Simulation summary

Task: estimate the r²SCAN result for CaNaAsO4 (110) [Pnma] (top layer 2 O, then AsO).
Answer: E_SS − E_V (filled surface states) 1.60 eV, E_CBM − E_SS (lowest unoccupied surface state) 0.18 eV and mean tensile surface stress (τ_11 + τ_22)/2 -0.6 N/m

Q: What does r²SCAN give for PdCu2SiS4 [I-42m]?
A: The Cu 3d partial density of states at the Fermi level per eV per Cu atom is 0.36, the Pd 4d partial density of states at the Fermi level per eV per Pd atom is 0.93, the Si 3p partial density of states at the Fermi level per eV per Si atom is 0.038 and the S 3p partial density of states at the Fermi level per eV per S atom is 0.41.

Q: What does GGA-PBEsol give for CaCu2SiS4 [I-42m] (+1.6% uniaxial strain along [100], other dimensions held) (remark: without LO-TO splitting)?
A: The top zone-centre optical mode is 501 cm⁻¹.

Q: What does r²SCAN give for Rh3La2Ge5 [Ibam] (remark: metallic, and in good metals electrons carry most of the heat)?
A: The K/μ is 2.30, the v_l is 4.87 km s⁻¹, the transverse sound velocity is 2.55 km s⁻¹, the Debye-averaged speed of sound is 2.86 km s⁻¹, the Debye temperature is 320 K and the κ_ph,min is 0.78 W/m·K.

Q: What does r2SCAN+rVV10 give for GeSb2Te4 [R3m]?
A: The ΔE_f is -0.10 eV/atom.
When GeSb2Te4 (layered tetradymite-like, R-3m) is measured, the formation enthalpy is -79.14 kJ/mol (298 K, silver-saturated, extrapolated from 455-505 K, EMF of galvanic cells).

Task: estimate the r²SCAN result for NiVLaP2 [I-4m2].
Answer: real relative permittivity (n² − k²) at 633 nm 2.1 and imaginary permittivity ε″ at 633 nm 18

Q: What does r2SCAN+rVV10 give for AuBiCl4 [C2/c]?
A: The ΔE_f is -0.85 eV/atom.

Q: What does r²SCAN give for Na2ThIr4Si4 [I4/mmm] (remark: the magnetic order is undecided)?
A: The magnetization M is 0.10 μB per atom.